When Sr6IrZn (space group C2/m) is calculated with r2SCAN+rVV10, the exfoliation energy per unit area is 40.1 meV/Å², the exfoliation energy is 273 meV per atom, the N(E_F) of the monolayer is 0.66 per eV per atom, the single-layer work function Φ is 2.34 eV and the monolayer thickness between outermost atomic centers is 3.97 Å.

We ran r2SCAN+U+rVV10 on Fe2IrCl8 (space group Cm) and found that its formation energy relative to the convex hull is 108 meV per atom, its ρ is 3.59 g/cm3 and its ΔH_f (incl. SOC) is -0.860 eV atom⁻¹.

When Ca11Zn6Sb12 (space group C2/m) is calculated with r2SCAN+rVV10, the formation energy relative to the convex hull is 0.0 meV per atom, the crystal binding energy relative to isolated atoms is 3.26 eV atom⁻¹, the ρ is 4.85 g/cm3 and the ΔH_f (incl. SOC) is -0.919 eV atom⁻¹.

We ran HSE06 + spin-orbit coupling on electrons in Sr6GaN5 (space group P63/mcm, hexagonal) and found that its Seebeck coefficient α for a doping density of 1e+18/cm³ at 900 K is -502 μV K⁻¹, its Seebeck coefficient α for a doping density of 1e+19/cm³ at 900 K is -309 μV K⁻¹ and its Seebeck coefficient α for a doping density of 1e+20/cm³ at 900 K is -135 μV K⁻¹.

When Fe2Pd4Ni5 (space group C2/m, monoclinic) is calculated with PBEsol+DMFT, the maximum dynamically screened moment of a d shell in the paramagnetic state is 2.741 μB and the largest equal-time local magnetic moment of any d shell is 2.905 μB.

We ran DFT (r2SCAN) on Sc2Pt2Zn (space group P4/mbm) and found that its absorptive part of the interband relative permittivity at 3 eV is 12 and its absorptive part of the interband relative permittivity at 5 eV is 8.0.

We ran DFT (r2SCAN) on La3Mg2Zn9 (space group Immm, orthorhombic) and found that its maximum ρλ over the transport axes is 35.7 ×10⁻¹⁶ Ω m².

We ran r2SCAN+U on VB2O4 (space group C2/c, monoclinic) (at T = 600 K) and found that its cubic anharmonic force as a percentage of the harmonic force at classical thermal displacements is 15, its percent of heat-carrying phonon scattering due to four-phonon processes is 5 and its percentage contribution of tunneling to thermal conductivity is 4.

We ran DFT (r2SCAN) on La2RuPt (space group P4/mmm, tetragonal) and found that its La 5d PDOS at E_F (states/eV/La atom) is 0.21, its La 4f PDOS at E_F (states/eV/La atom) is 0.029, its Ru 4d PDOS at E_F (states/eV/Ru atom) is 0.29 and its Pt 5d PDOS at E_F (states/eV/Pt atom) is 0.059.

When La2NiPd (space group Amm2, orthorhombic) is calculated with DFT (r2SCAN), the La 5d electron count per atom (filled states) is 2.2, the barycentre of the filled part of the La 5d band referenced to the Fermi energy is -2.02 eV, the La 4f electron count per atom (filled states) is 0.2, the barycentre of the filled part of the La 4f band referenced to the Fermi energy is -1.84 eV, the Ni 3d electron count per atom (filled states) is 8.9 and the barycentre of the filled part of the Ni 3d band referenced to the Fermi energy is -1.63 eV.

We ran r2SCAN+rVV10 on the (10-12) facet of BaPdTe (space group P63/mmc, hexagonal) (top layer PdTe, then 2 Ba) and found that its mean in-plane tensile surface stress is 0.1 N/m.

When TlU(AsO4)2 (space group P-3m1) is calculated with r2SCAN+U, the valence-band separation E_v1 − E_v2 within the VBM spin channel is 0.23 eV and the E_VBM − E_VBM(opposite spin) is 0.23 eV.